Calculated properties

| crystal | symmetry | functional | remark | result |
|---|---|---|---|---|
| SnGe | P63mc | DFT (r2SCAN) | - | volume of the conventional unit cell 115.0 Å³; number of atoms in the cell 4 |
| Ti6MnP2 | No. 189 | DFT (r2SCAN) | - | volume of the conventional unit cell 132.6 Å³; number of formula units Z 1 |
| Ba2TlNbO6 | R-3 | hybrid DFT (HSE06) | - | volume of the conventional unit cell (hexagonal axes, Z = 3) 443.5 Å³ |
| Mo2OF4 | No. 9 | r2SCAN+U | - | volume of the conventional unit cell 372.1 Å³; number of atoms in the cell 28; volume per atom 13.29 Å³ |
| LiFePdF6 | No. 113 | r2SCAN+U | - | volume of the conventional unit cell (Z = 2) 216.2 Å³ |
| La2O2BrI | P4mm | AM05 | doubtful: it relaxed to a cell whose proportions differ from the given one's by over 8% | volume of the conventional unit cell 173.6 Å³; number of formula units Z 1 |
| Ti3As4 | I-43d | r2SCAN+rVV10 | - | volume of the conventional unit cell 467.9 Å³; number of formula units Z 4 |
| β-Ta2H | - | SCAN | - | volume of the conventional unit cell (6 atoms) 75.84 Å³ |
| Ti2VCN2 | No. 164 | DFT-PBE | doubtful | volume of the conventional unit cell 56.85 Å³; number of formula units Z 1 |
| Ni2Si3 | No. 194 | DFT (r2SCAN) | - | volume of the conventional unit cell (Z = 2) 128.3 Å³ |
| Y2Au12Si7 | No. 147 | DFT (r2SCAN) | - | volume of the conventional unit cell (Z = 1) 379.1 Å³ |
| Th2Ge2SiTe | No. 38 | DFT (r2SCAN) | - | volume of the conventional unit cell 1190 Å³; number of atoms in the cell 48 |